DFT results

## cubic europium hexaboride [Pm3̄m]
vdW-DF3-opt2 results
bulk modulus: 159 GPa
experimental value: bulk modulus 157 GPa (single crystal, 298 K, X-ray compression)